Calculated properties

When CaNi₄Si₂ in P4₂/mnm, No. 136 is calculated with r2SCAN, the unit cell volume is 185.1 Å³ and the number of formula units Z is 2.

When Na₂ZnO₂ in P2₁/c, No. 14 is calculated with r2SCAN, the unit cell volume (Z = 4) is 268.4 Å³.

When Be₃ZnO₄ in I4̄2m, No. 121 is calculated with PBEsol, the unit cell volume (16 atoms) is 127.3 Å³.

When NbMo₃ in P4/mmm, No. 123 is calculated with PET-OMAD-S (machine-learned potential), the unit cell volume is 63.25 Å³ and the number of formula units Z is 1.

When Hf₅NbN₆ in C2/m, No. 12 is calculated with PBEsol, the unit cell volume (Z = 2) is 268.6 Å³.

We ran PBEsol on Yb₃PbC in Pm3̄m, No. 221 (remark: doubtful: two programs disagree under PBEsol) and found that its unit cell volume (5 atoms) is 116.7 Å³.

We ran r2SCAN on Ag4TeSe5 in I4/m and found that its conventional cell volume is 437.6 Å³ and its number of formula units Z is 2.

When Co₄ZnGa₁₁ in P2/m, No. 10 is calculated with r2SCAN+rVV10, the unit cell volume is 241.0 Å³ and the number of formula units Z is 1.

We ran r2SCAN on Zr₇B₃ in P6₃mc, No. 186 and found that its conventional cell volume is 354.2 Å³ and its number of atoms in the cell is 20.

When AgTaCl6 in R-3 is calculated with r2SCAN, the unit cell volume (hexagonal axes) is 603.4 Å³, the number of atoms in the cell is 24 and the volume per atom is 25.14 Å³.

When ErNbRu₂ in Fm3̄m, No. 225 is calculated with r2SCAN, the unit cell volume is 271.8 Å³ and the number of atoms in the cell is 16.

When SrSn₆N₈ in Imm2, No. 44 is calculated with MACE-MPA-0 (machine-learned potential), the cell volume (Z = 2) is 586.3 Å³.